formula	space group	functional	cell volume V (Z = 1) [Å³]
NbSi5C6	P3m1	LDA	129.9